{"formula": "monoclinic TcBr4", "sg": "P2/c", "xc": "r2SCAN+rVV10", "net magnetization [Bohr magnetons per atom]": 0.00}
{"formula": "tetragonal Sc5Cu4Ga", "sg": "P4/mmm", "xc": "DFT (r2SCAN)", "formation energy [eV per atom]": -0.35}
{"formula": "monoclinic Cs3YF7", "sg": "Cm", "xc": "DFT (r2SCAN)", "conduction-band effective mass at 20° from the a axis [m_e]": 5.6, "effective electron mass in the b direction [m_e]": 6.1, "electron effective mass at 20° from the normal to the ab plane [m_e]": 13}
{"formula": "orthorhombic Pd3AuGa2", "sg": "Ibam", "xc": "DFT (r2SCAN)", "Pd 4d PDOS at EF (states/eV/Pd atom)": 0.16, "Au 5d PDOS at EF (states/eV/Au atom)": 0.068, "Ga 4s PDOS at EF (states/eV/Ga atom)": 0.10, "Ga 4p PDOS at EF (states/eV/Ga atom)": 0.28}
{"formula": "monoclinic Na5Zr2F13", "sg": "C2/m", "xc": "DFT (r2SCAN)", "energy above hull (E_hull) [meV per atom]": 0.0, "cohesive energy of the solid [eV per atom]": 5.00, "mass density [g/cm3]": 3.42}
{"formula": "triclinic C4H10K2O12P4Zn2", "sg": "P-1", "xc": "r2SCAN+rVV10", "elastic tensor component C11 [GPa]": 60.2, "elastic tensor component C12 [GPa]": 29.2, "elastic tensor component C13 [GPa]": 29.3, "elastic tensor component C22 [GPa]": 59.6, "elastic tensor component C23 [GPa]": 21.8, "elastic tensor component C33 [GPa]": 73.0}
{"formula": "triclinic AgGaIBr3", "sg": "P1", "xc": "r2SCAN+rVV10", "shear elastic modulus [GPa]": 4.7, "modulus of elasticity in tension [GPa]": 12.5, "lateral contraction ratio ν": 0.34, "mass density [g/cm3]": 4.57, "B [GPa]": 12.5, "universal elastic anisotropy index": 2.4}
{"formula": "Y2Ti4O11", "sg": "C2/c", "xc": "DFT (r2SCAN)", "electric field gradient (EFG) Vzz at yttrium nuclei [×10²¹ V/m²]": -4.00, "EFG asymmetry parameter η at the Y site": 0.80}
{"formula": "monoclinic MgCoF5", "sg": "P21/c", "xc": "r2SCAN+U", "maximum local spin magnetic moment μ_spin within a sphere [μB]": 3.11, "energy change from the most favourable altermagnetic order to the most favourable competing order [meV per magnetic atom]": -1.1}
{"formula": "VFeRh2", "sg": "P4/mmm", "xc": "DFT (r2SCAN)", "imaginary part of the interband dielectric function at 0.5 eV": 39, "imaginary part of the interband dielectric function at 0.75 eV": 32, "imaginary part of the interband dielectric function at 1 eV": 27, "imaginary part of the interband dielectric function at 1.25 eV": 33, "imaginary part of the interband dielectric function at 1.5 eV": 38, "imaginary part of the interband dielectric function at 2 eV": 48}
{"formula": "cubic ZrRuFeSn", "sg": "F-43m", "case": "(110) facet, 8.9 Å thick film", "xc": "r2SCAN+rVV10", "remark": "doubtful: it includes the strain energy of another functional's geometry", "surface energy σ [J/m^2]": 2.00}
{"formula": "film of Ba4As2O(001) on AlP(110)", "xc": "r2SCAN+rVV10 with HSE06 band edges", "valence band offset ΔEv (positive if lower in AlP) [eV]": 1.33, "conduction band offset ΔEc (positive if lower in AlP) [eV]": 0.20}